Simulation summary

At the r2SCAN level, orthorhombic MgZrRh in #62 shows a ΔE_hull of 0.0 meV atom⁻¹, an atomisation energy per atom of 4.86 eV/atom, a D(EF) of 0.59 per eV per atom, a band value of the electronic specific heat coefficient of 4.20 mJ/(mol K²) and a crystallographic density Dx of 6.66 g/cm³.
According to r2SCAN, Ca3ZnIn in Cmcm has a ΔE_hull of 54 meV atom⁻¹, an atomisation energy per atom of 2.37 eV/atom, a D(EF) of 0.58 per eV per atom, a band value of the electronic specific heat coefficient of 6.80 mJ/(mol K²) and a crystallographic density Dx of 3.35 g/cm³.
According to r2SCAN, tetragonal ZrCo₄Zn₈ in #139 has a ΔE_hull of 31 meV atom⁻¹, an atomisation energy per atom of 2.92 eV/atom, a D(EF) of 0.50 per eV per atom, a band value of the electronic specific heat coefficient of 15.2 mJ/(mol K²) and a crystallographic density Dx of 8.03 g/cm³.
At the r2SCAN+U level, triclinic CuMn₃Cr₂(PO₄)₆ in #1 shows a ΔE_hull of 99 meV atom⁻¹, a D(EF) of 0.07 per eV per atom, a band value of the electronic specific heat coefficient of 6.1 mJ/(mol K²) and a crystallographic density Dx of 3.59 g/cm³.